## YNi₂Ge₂ (space group No. 139)
GGA-PBEsol results
unit cell volume: 156.2 Å³
number of formula units Z: 2

## Th₇Se₈ (space group No. 225)
r²SCAN+rVV10 results
cell volume V: 1628 Å³
number of atoms in the cell: 60